DFT results

Calculations on orthorhombic AsO4Ta (No. 65) with DFT (PBEsol) yield a unit cell volume of 144.2 Å³, a number of formula units Z of 2 and a volume per atom of 12.02 Å³.

Calculations on trigonal Cl6NiRbTl (No. 149) with r2SCAN+U+rVV10 yield a unit-cell volume (Z = 1) of 263.1 Å³ and a volume per atom of 29.23 Å³.